zircon-type LuAsO₄ by DFT-PBEsol → lowest zone-centre optic mode frequency (negative when imaginary) 85.48 cm⁻¹, mean coefficient of linear thermal expansion at T = 300 K 3.823 10⁻⁶/K, average Grüneisen parameter at 300 K 0.669, molar heat capacity at constant pressure and 300 K 111.96 J/(mol K), 298.15 K entropy 120.66 J/(mol K)